r²SCAN run on TlSr2NbO6 (space group P21/c) finished: convex hull distance ΔE_hull = 0.0 meV atom⁻¹, cohesive energy Ec = 5.52 eV per atom, ρ_calc = 6.75 g/cm3, formation energy per atom including spin-orbit coupling = -2.592 eV per atom
r²SCAN run on Li3Cr2PaSe6 (space group C2/m) finished: bulk resistivity times mean free path along the axis where the product is largest = 261 ×10⁻¹⁶ Ω m², current spin polarisation P = 100 %
r2SCAN+rVV10 shifted to the HSE06 gap run on RbTiSeS2 (space group P-1) finished: principal refractive index at 589 nm approximately along b* = 2.48, n (λ = 589 nm, E at 6° to c) = 2.98, refractive index at 589 nm for light polarized at 22° to a = 3.66
r²SCAN run on Au2GeBi (space group R3m) finished: avg. Bader charge (Au) = -0.53 e, avg. Bader charge (Ge) = 0.46 e, avg. Bader charge (Bi) = 0.59 e
PET-OMAD-S (machine-learned potential) run on Al2ZnSnN4 (space group Pm) finished: bulk elastic modulus = 168 GPa
HSE06 + SOC run on Cu2ZnGeTe4 (space group I-4), holes finished: peak τ-scaled power factor σS²/τ at 300 K = 4.6 ×10¹⁰ W/(m K² s), peak τ-scaled power factor σS²/τ at 600 K = 15 ×10¹⁰ W/(m K² s), peak τ-scaled power factor σS²/τ at 900 K = 32 ×10¹⁰ W/(m K² s)
r²SCAN run on Sc4Ga3Si (space group Pmm2) finished: elastic constant C44 = 49.9 GPa, elastic constant C55 = 50.5 GPa, elastic constant C66 = 93.0 GPa
r²SCAN run on La2ScAlO6 (space group P21/c) finished: La root mean square displacement (1D RMSD) at 298 K = 0.070 Å, Sc root mean square displacement (1D RMSD) at 298 K = 0.059 Å, Al root mean square displacement (1D RMSD) at 298 K = 0.058 Å, O root mean square displacement (1D RMSD) at 298 K = 0.080 Å
r2SCAN+rVV10 run on cubic MgO(100) with a cubic RbCl(100) overlayer finished: work of separation (WoS) = 0.275 J/m2, shortest nearest-neighbour distance across the interface = 3.09 Å, potential step due to the interface dipole = -0.180 eV
r²SCAN run on GdCdSbO (space group P4/nmm) finished: in-plane (ab) electron effective mass = 1.4 mₑ, conduction-band effective mass along c = 0.69 mₑ
r²SCAN run on La2ScAlS6 (010) surface (space group P21/c), S-terminated, with S and La beneath finished: direction-averaged surface stress (tensile positive) = 0.7 N/m
r²SCAN run on V4SiC2As (space group P-6m2) finished: N(EF) = 0.63 per eV per atom